Calculated properties

Crystal & Symmetry & Theory & Result \\
\hline
Sc2BGe2 & I4/mmm & PBEsol & unit-cell volume 183.2 Å³; number of formula units Z 2; volume per atom 18.32 Å³ \\
Sn2PtFeNb2 & I-42d & r2SCAN & unit cell volume (Z = 4) 453.6 Å³ \\
Lu2SrO4 & Pnma & r2SCAN+rVV10 & cell volume 385.0 Å³; number of atoms in the cell 28 \\
tapiolite-(Mn) (Ta2MnO6) & - & PBE0 & volume of the unit cell (18 atoms) 212.4 Å³ \\